formula  symmetry  case  theory  remark  result
triclinic MoSc₇Y₈O₂₄  No. 2  -  r²SCAN0  the magnetic order is undecided  max. atomic moment 1.66 μ_B; magnetization 0.00 T; FM stabilisation energy against the most favourable competing order -1 meV per magnetic atom
hexagonal Al₃RhZr₃Si₂  No. 189  -  r2SCAN  -  density of states at the Fermi energy 0.58 per eV per atom
Si(110)–NbGa₃ interface  -  -  r²SCAN with HSE06 band edges  this method failed its lab check  Schottky barrier Φ_n 0.46 eV; Schottky barrier Φ_p 0.66 eV
Si₆₄C₂₉O₇ glass (at.%, mass density 2.610 g cm⁻³)  -  -  r²SCAN+rVV10  a learned potential made the glass; this method failed its lab check; its conductivities tend to be low  vibrational thermal conductivity at 600 K in the Allen–Feldman model 1.00 W m⁻¹ K⁻¹
cubic NiCa₂H₆  No. 225  -  r2SCAN  -  volume 9.5 Å3/atom
Cs6Br2Cl3F  C2/m  -  r²SCAN+rVV10  -  electron occupation of the 2p subshell per fluorine atom 5.8; band center ε_2p − E_VBM of occupied F states -0.79 eV
Nb3CrMn2AlSi2  Amm2  (140) surface  r2SCAN  -  WF 4.24 eV
Cu3VTe3S  R3m  holes  r²SCAN + SOC  The undoped crystal's own electrons and holes change the coefficient by 10 μV/K or more up to 10¹⁸ per cm³ at 600 K and up to 10¹⁹ at 900 K, and the second set's often at heavier doping and lower temperature too. Those values hang on the gap, and on giving electrons and holes the same relaxation time. r2SCAN usually makes a gap too narrow. HSE06 gives these bands a gap of 0.99 eV  thermoelectric power (TEP) at 300 K with doping of 1e+18 per cubic centimetre 387 uV/K; thermoelectric power (TEP) at 300 K with doping of 1e+19 per cubic centimetre 196 uV/K; thermoelectric power (TEP) at 300 K with doping of 1e+20 per cubic centimetre 64 uV/K; thermoelectric power (TEP) at 300 K with doping of 1e+21 per cubic centimetre 51 uV/K
tetragonal RuCoBaP₂  No. 119  -  r2SCAN  -  V_zz at the Ba nucleus -11.3 ×10²¹ V/m²; EFG asymmetry parameter η at the Ba site 0.00; abs(C_Q) for Ba 64.7 MHz; highest-frequency Ba NQR line 32.3 MHz; V_zz at the Co nucleus -1.55 ×10²¹ V/m²; EFG asymmetry parameter η at the Co site 0.00
CuPt-ordered Ga₂AsP  -  Mg_Ga, Wyckoff position 3a at (0, 0, 0.5), chemical potentials most favourable to the defect  r²SCAN with HSE06 band edges  -  E_form at the VBM (q = 0) 1.02 eV; E_form at the VBM (q = -1) 1.06 eV
Ba5Sr5Bi6  Amm2  -  r²SCAN+rVV10  -  electron population outside the atomic regions per formula unit 0.59
trigonal MgErKCl₆  No. 163  -  r²SCAN+rVV10  4f levels left out  E_hull 14 meV atom⁻¹; mass per unit volume 2.91 g/cm³
AgTi2(PO4)3  R-3c  -  r2SCAN  -  mean Bader effective charge Q_B of Ag 0.78 e; mean Bader effective charge Q_B of Ti 2.48 e; mean Bader effective charge Q_B of P 3.91 e; mean Bader effective charge Q_B of O -1.46 e
tetragonal tungsten digermanide  No. 139  (001) face  r2SCAN  -  surface energy 1.67 J/m^2
Rb2SbF5  Cmcm  -  r2SCAN  -  shear modulus of elasticity 13.3 GPa; elastic modulus 33.8 GPa; Poisson's coefficient ν 0.27; mass per unit volume 4.32 g/cm³; bulk modulus 22.2 GPa; Ranganathan–Ostoja-Starzewski anisotropy index 1.0
Ge4SSe3  Pm  Ga substituting for Ge (site 3 of 4), 25% Ga  rev-vdW-DF2  doubtful: two programs disagree under rev-vdW-DF2  calculated occupied-unoccupied gap 0.000 eV
AsSeCl  P21/c  -  r²SCAN+rVV10  -  volume 27.4 Å3/atom
rhombohedral WNiMg₂O₆  No. 146  at T = 300 K  r²SCAN+U  -  lattice thermal conductivity 7.1 W m⁻¹ K⁻¹; isotopically pure lattice thermal conductivity 7.1 W m⁻¹ K⁻¹; lattice thermal conductivity at a grain size of 100 nm 4.1 W m⁻¹ K⁻¹; phononic thermal diffusivity 2.4 mm²/s; C_V per unit volume 2.96 MJ/(m³ K); heat-capacity-weighted mean anharmonic linewidth relative to frequency (%) 1.9
tetragonal tungstic oxide  No. 113  C_O, crystallographic site 4e, x/a = 0.24, y/b = 0.74, z/c = 0.51  HSE06  further charges may be stable; The perfect crystal gains by a distortion that a defect or a carrier set off in another calculation, so it is probably unstable at 0 K, and these numbers are for the undistorted form  (+/0) defect level above the top of the valence band 2.47 eV; (+/0) defect level below the bottom of the conduction band 0.01 eV
triclinic V₉O₁₇  No. 2  -  HSE06  -  calculated band gap E_g 0.88 eV
white tin (tin)  -  -  r2SCAN  -  ε″ (interband, 0.5 eV) 22; ε″ (interband, 0.75 eV) 23; ε″ (interband, 1 eV) 41; ε″ (interband, 1.25 eV) 77; ε″ (interband, 1.5 eV) 46; ε″ (interband, 2 eV) 26
La4YN5  I4  electrons  HSE06 + SOC  -  thermoelectric power (TEP) at 900 K with doping of 1e+18 per cubic centimetre -479 uV/K; thermoelectric power (TEP) at 900 K with doping of 1e+19 per cubic centimetre -317 uV/K; thermoelectric power (TEP) at 900 K with doping of 1e+20 per cubic centimetre -140 uV/K
Ca2ScTaO6  P21/c  (111) surface  r2SCAN  -  surface energy 1.41 J/m^2
hexagonal CuYbSb  No. 194  holes  r²SCAN + SOC  The undoped crystal's own electrons and holes change the coefficient by 10 μV/K or more up to 10²¹ per cm³ at 300 K, up to 10²¹ at 600 K and up to 10²¹ at 900 K, and the second set's often at heavier doping and lower temperature too. Those values, of which some even have their sign reversed, hang on the overlap, and on giving electrons and holes the same relaxation time. r2SCAN can close a real gap  thermoelectric power (TEP) at 300 K with doping of 1e+18 per cubic centimetre -53 uV/K; thermoelectric power (TEP) at 300 K with doping of 1e+19 per cubic centimetre -53 uV/K; thermoelectric power (TEP) at 300 K with doping of 1e+20 per cubic centimetre -54 uV/K; thermoelectric power (TEP) at 300 K with doping of 1e+21 per cubic centimetre -62 uV/K
P4/nmm PaAs2(001) on Fm-3m SrS(100)  -  -  r²SCAN+rVV10  this method failed a lab check: work of separation  interfacial work of separation 0.43 J/m^2
triclinic Te₂As₂S  No. 2  sheet, layer number N = 1  r²SCAN+D3(BJ)  -  cleaving energy 0.32 J/m^2
cubic BiScBa₂O₆  No. 225  -  PBEsol  -  polycrystalline shear modulus in the Voigt-Reuss-Hill approximation 85.07 GPa; VRH-averaged elastic modulus E 211.0 GPa; elastic constant C11 259.3 GPa; elastic constant C12 73.60 GPa; elastic constant C44 80.25 GPa
Rb2Cr2GeSe6  C2/m  -  r²SCAN+rVV10  -  hole effective mass along a 0.55 mₑ; hole effective mass along b 0.73 mₑ; effective mass of holes along c* 34 mₑ
tetragonal Pt₅Pd₂Mn  No. 139  -  r2SCAN  -  orbital-resolved DOS at E_F for Mn 3d (eV⁻¹ per Mn atom) 0.18; orbital-resolved DOS at E_F for Pd 4d (eV⁻¹ per Pd atom) 0.86; orbital-resolved DOS at E_F for Pt 5d (eV⁻¹ per Pt atom) 0.89
triclinic FeCo₃La₄O₁₂  No. 2  -  r²SCAN+U  -  effective electron mass in the c direction 1.5 mₑ; electron effective mass m_e* at 5° to [110] 11 mₑ; electron effective mass m_e* at 4° to [1−10] 25 mₑ
tetragonal RuEuB  No. 129  -  r²SCAN+rVV10  -  magnetization 1.48 T; spin polarisation P(E_F) 32 %
trigonal RhCdTlBr₆  No. 149  -  rMS-RPBEl  -  directionally averaged hole effective mass (harmonic mean) 4.273 mₑ